Computed values

Task: estimate the Boltzmann equation in r2SCAN, with Be's mass set to 27 result for Be2GeSiN4 [I-42m] (temperature: 300, mass of: Be, mass: 27.0).
Answer: share of the lattice thermal conductivity that is tunnelling between modes at 300 K by the Boltzmann equation in r2SCAN, with one element's mass changed 0.22 %, share of the heat-carrying phonons' scattering that is by four-phonon collisions at 300 K by the Boltzmann equation in r2SCAN, with one element's mass changed 1.7 %, free path beyond which half of the heat is carried at 300 K by the Boltzmann equation in r2SCAN, with one element's mass changed 240.3 nm, lattice thermal conductivity along a at 300 K by the Boltzmann equation in r2SCAN, with one element's mass changed 77.10 W/(m K), lattice thermal conductivity along b at 300 K by the Boltzmann equation in r2SCAN, with one element's mass changed 77.10 W/(m K) and lattice thermal conductivity along c at 300 K by the Boltzmann equation in r2SCAN, with one element's mass changed 66.47 W/(m K)

Q: What does r2SCAN+rVV10 shifted to the HSE06 gap give for AgPb2IBr4 [C2/m]?
A: The refractive index at long wavelengths is 2.44, the electronic permittivity is 5.95, the refractive index at 589 nm is 2.61, the birefringence at long wavelengths is 0.191, the birefringence at 589 nm is 0.235 and the Abbe number is 11.